## Ba2SiTe4 (P21/m), (010) surface, ending in Te over Ba2SiTe2, from the bulk band edges
HSE06 results
surface ionisation energy: 5.4 eV